DFT results

formula & symmetry & case & theory & result \\
\hline
Tl2P2S6 & Immm & temperature: 600, carriers: holes, doping: 19 & AMSET, without screening, in r2SCAN with spin-orbit coupling & mobility of holes at 600 K by AMSET 1 cm²/(V s); Seebeck coefficient with 10¹⁹ holes per cm³ at 600 K by AMSET 548 μV/K; peak power factor with holes at 600 K by AMSET 3.0 μW/(cm K²) \\
chalcopyrite CdSnP2 & I-42d & - & AMSET without the carriers' screening of phonons (r2SCAN's bands fitted to HSE06's, with spin-orbit coupling) & mobility of holes at 600 K by AMSET 65 cm²/(V s); peak power factor with holes at 600 K by AMSET 41.6 μW/(cm K²); Seebeck coefficient with 10¹⁹ holes per cm³ at 600 K by AMSET 400 μV/K; peak figure of merit with holes at 600 K for an assumed lattice 1.01; mobility of holes at 600 K by AMSET along the second-best axis 61 cm²/(V s); rate at which polar phonons scatter holes in the pure crystal at 600 K 48.7 per ps \\
GeSi$_2$Se$_6$ & C2/c & - & AMSET without the carriers' screening of phonons (r2SCAN's bands fitted to HSE06's, with spin-orbit coupling) & mobility of holes at 600 K by AMSET 4 cm²/(V s); peak power factor with holes at 600 K by AMSET 3.9 μW/(cm K²); Seebeck coefficient with 10¹⁹ holes per cm³ at 600 K by AMSET 468 μV/K; peak figure of merit with holes at 600 K for an assumed lattice 0.22; mobility of holes at 600 K by AMSET along the second-best axis 5 cm²/(V s); rate at which polar phonons scatter holes in the pure crystal at 600 K 206.6 per ps \\
Cd$_3$Te$_2$Se & Cc & - & AMSET without the carriers' screening of phonons (r2SCAN's bands fitted to HSE06's, with spin-orbit coupling) & mobility of holes at 600 K by AMSET 18 cm²/(V s); peak power factor with holes at 600 K by AMSET 9.7 μW/(cm K²); Seebeck coefficient with 10¹⁹ holes per cm³ at 600 K by AMSET 386 μV/K; peak figure of merit with holes at 600 K for an assumed lattice 0.43; mobility of holes at 600 K by AMSET along the second-best axis 16 cm²/(V s); rate at which polar phonons scatter holes in the pure crystal at 600 K 139.7 per ps \\
In$_2$Cu$_2$SiS$_6$ & C2 & temperature: 600, bands: hse06, carriers: holes, doping: 19 & AMSET without the carriers' screening of phonons (r2SCAN's bands fitted to HSE06's, with spin-orbit coupling) & mobility of holes at 600 K by AMSET 5 cm²/(V s); mobility of holes at 600 K by AMSET along the second-best axis 5 cm²/(V s); share of polar phonons in the pure crystal's scattering of holes at 600 K 95 %; rate at which polar phonons scatter holes in the pure crystal at 600 K 210.8 per ps; mobility with 10¹⁹ holes per cm³ at 600 K by AMSET 4 cm²/(V s); conductivity with 10¹⁹ holes per cm³ at 600 K by AMSET 6 S/cm \\